Simulation summary

When Pa$_{4}$CmO$_{10}$ (space group R$\bar{3}$m, No. 166) is calculated with r2SCAN meta-GGA, the computed E$_{g}$ is 0.0 eV. When MnO2 (space group R-3m) is calculated with r2SCAN+U+rVV10, the electric field gradient V$_{zz}$ at Mn is 2.02 ×10²¹ V/m², the Mn-site field-gradient asymmetry parameter is 0.00, the Mn NQCC (absolute value) is 16.1 MHz, the maximum manganese nuclear quadrupole resonance (NQR) frequency is 4.84 MHz, the electric field gradient V$_{zz}$ at O is -3.50 ×10²¹ V/m² and the O-site field-gradient asymmetry parameter is 0.00. When Bi1 In2 Te3 (space group P$\bar{3}$m1, No. 164) is calculated with r2SCAN+rVV10, the calculated density is 7.18 g/cc, the formation energy with respect to competing phases is 44 meV per atom, the cohesive energy E$_{c}$ is 2.88 eV per atom and the density of states at the Fermi level is 0.20 per eV per atom. When the (01$\bar{1}$3) facet of K1 Pr1 Se3 Sn1 (space group P3m1, No. 156) is calculated with r2SCAN+rVV10, the E$_{surf}$ is 0.4 J m-2. When Fe1 Ni1 Si1 (space group P6$_{3}$/mmc, No. 194) is calculated with r2SCAN meta-GGA, the log-log slope of magnetic moment versus volume is 0.96 and the bulk modulus B is 193 GPa. We ran r2SCAN+SOC on As1 Se3 Tl3 (space group R3m, No. 160) and found that its SOC-induced valence-band spin splitting is 38 meV, its valence-band spin-splitting coefficient α is 0.47 eV Å, its spin splitting of the conduction band is 7 meV and its spin-splitting coefficient α$_{CB}$ is 0.27 eV Å. When the (210) facet of In2 Mg1 N4 Sn1 (space group Pmn2$_{1}$, No. 31) is calculated with r2SCAN+rVV10, the E$_{surf}$ is 1.8 J m-2. We ran HSE06 hybrid DFT on Sb2Se (space group C2/m) and found that its computed E$_{gap}$ with SO coupling is 0.00 eV. When Au1 N1 Sr2 (space group Cmcm, No. 63) is calculated with r2SCAN+SOC (remark: The undoped crystal's own electrons and holes change the coefficient by 10 μV/K or more up to 10²⁰ per cm³ at 300 K, up to 10²⁰ at 600 K and up to 10²¹ at 900 K, and the second set's often at heavier doping and lower temperature too. Those values, of which some even have their sign reversed, hang on the gap, and on giving electrons and holes the same relaxation time. r2SCAN can close a real gap), the undoped electrical conductivity over relaxation time along the a axis at 300 K is 8.6 ×10¹⁸ per Ω m s, the undoped electrical conductivity over relaxation time along the a axis at 600 K is 25 ×10¹⁸ per Ω m s, the undoped electrical conductivity over relaxation time along the a axis at 900 K is 40 ×10¹⁸ per Ω m s, the undoped electrical conductivity over relaxation time along the b axis at 300 K is 0.91 ×10¹⁸ per Ω m s, the undoped electrical conductivity over relaxation time along the b axis at 600 K is 1.8 ×10¹⁸ per Ω m s and the undoped electrical conductivity over relaxation time along the b axis at 900 K is 2.4 ×10¹⁸ per Ω m s. We ran r2SCAN+rVV10 on At5 Cs2 V1 (space group Fmm2, No. 42) and found that its electric field gradient V$_{zz}$ at Cs is 2.51 ×10²¹ V/m², its Cs-site field-gradient asymmetry parameter is 0.45, its Cs NQCC (absolute value) is 0.208 MHz, its maximum cesium nuclear quadrupole resonance (NQR) frequency is 0.044 MHz, its electric field gradient V$_{zz}$ at V is -9.65 ×10²¹ V/m² and its V-site field-gradient asymmetry parameter is 0.62. We ran r2SCAN meta-GGA on Mo on Ge's site in amorphous GeO2 (mean over sites, Fermi level at the valence band's top, against bcc Mo and Ge) (remark: the same calculation in HSE06 failed its lab check; a learned potential made the glass) and found that its formation energy for q = +2 is -3.74 eV, its formation energy for q = +1 is -2.39 eV, its formation energy for q = 0 is 0.47 eV and its formation energy for q = -1 is 4.41 eV. When MgIr4Ga3 (space group P4/mmm) is calculated with r2SCAN meta-GGA, the interband ε$_{2}$ at 3 eV is 14 and the interband ε$_{2}$ at 5 eV is 6.8. We ran r2SCAN meta-GGA on O-terminated diamond (001) contacted by YIr and found that its interface energy per unit area is -5.91 J m-2. When the (101) surface of Ag4CuZn5 (space group P4/mmm) (11.5 Å film) is calculated with r2SCAN+SOC, the vacuum work function is 4.3 eV. We ran r2SCAN+rVV10 on C$_{5}$H$_{7}$Cl$_{2}$N$_{5}$ (space group Pnma, No. 62) and found that its conduction-band effective mass along c is 2.1 m_e, its conduction-band effective mass along a is 2.2 m_e and its m$_{e}$* along b is 3.8 m_e. When Au1 Ti2 V1 (space group P4/mmm, No. 123) is calculated with vdW-DF3-opt1, the E$_{f}$ is -0.3 eV per atom. We ran rVV10 on F6 In2 Ti1 (space group C2/m, No. 12) and found that its E$_{f}$ is -2.8 eV per atom. When Cu2 F9 K3 Mg1 (space group Pmmm, No. 47) is calculated with r2SCAN+U, the cell volume per atom is 13 Å³/atom. When O1 Sb2 Sr5 Te1 (space group P4/mmm, No. 123) is calculated with DD-RSH-CAM+SOC, the computed E$_{g}$ is 1.5 eV. When Al1 Dy1 Mg1 Pb2 (space group P3m1, No. 156) is calculated with r2SCAN meta-GGA, the cell volume per atom is 28 Å³/atom. When Mg2Al5 (space group C2/c) is calculated with r2SCAN meta-GGA, the L* is 96, the a* value is 0.00, the CIE b* is 0.00 and the CIELAB chroma C* is 0.00. When As32 Hg7 Mg8 Pb1 Si16 (space group I$\bar{4}$, No. 82) is calculated with r2SCANh, the E$_{f}$ is -0.2 eV per atom. We ran HSE06 hybrid DFT on diffusion of the N$_{\mathrm{O}}$-Vac$_{\mathrm{O}}$ complex in β-Ga$_{2}$O$_{3}$ (q = -1) and found that its migration barrier E$_{m}$ in the [0 1 0] direction is 4.07 eV and its max. E$_{TS}$ over solute jumps is 3.82 eV. When Ca1 Mo6 Te6 (space group P$\bar{6}$, No. 174) is calculated with r2SCAN+rVV10, the electronic density of states N(E$_{F}$) with SO coupling is 0.15 per eV per atom. We ran r2SCAN meta-GGA on ordered CaIn$_{1.5}$Ga$_{0.5}$ (space group P3m1, No. 156) and found that its stiffness coefficient c$_{11}$ is 98.6 GPa, its stiffness coefficient c$_{12}$ is 39.2 GPa, its stiffness coefficient c$_{13}$ is 18.5 GPa, its stiffness coefficient c$_{33}$ is 78.9 GPa, its stiffness coefficient c$_{44}$ is 43.2 GPa and its stiffness coefficient c$_{14}$ is 3.3 GPa. When P2 S6 Se10 Sn6 Ti3 (space group P1, No. 1) (close pair) is calculated with PET-MAD-S 1.6 (machine-learned potential) (remark: doubtful: it includes the strain energy of another functional's geometry), the pair interaction energy E$_{int}$ (negative values indicate attraction) is 0.183 eV. We ran r2SCAN meta-GGA on P7 Y1 (space group P2$_{1}$/c, No. 14) and found that its closest P–P contact distance is 2.16 Å and its first-neighbor distance r(Y–P) is 2.95 Å. We ran HSE06 hybrid DFT on Co3 Li4 Mn1 O8 (space group P$\bar{1}$, No. 2) and found that its largest absolute integrated magnetization in any Mn atomic sphere is 3.27 μB. When IrPdGe4 (space group P4/mmm) is calculated with SCAN (remark: doubtful: it includes the strain energy of another functional's geometry), the E$_{f}$ is -0.3 eV per atom. When Cu1 Ge1 In1 S4 (space group I$\bar{4}$, No. 82) is calculated with r2SCAN meta-GGA, the occupation n_3d per Cu atom is 9.7, the occupied Cu 3d band centre relative to the VBM is -1.29 eV, the occupation n_5s per In atom is 1.0, the occupied In 5s band centre relative to the VBM is -6.77 eV, the occupation n_5p per In atom is 1.5 and the occupation n_4s per Ge atom is 1.2. When Fe2 P2 Y1 (space group I4/mmm, No. 139) is calculated with r2SCAN meta-GGA, the (ρλ)_max (worst transport axis) is 28.3 ×10⁻¹⁶ Ω m². We ran r2SCAN meta-GGA on the (10$\bar{1}$0) facet of Al5 W1 (space group P6$_{3}$22, No. 182) and found that its E$_{surf}$ is 1.7 J m-2.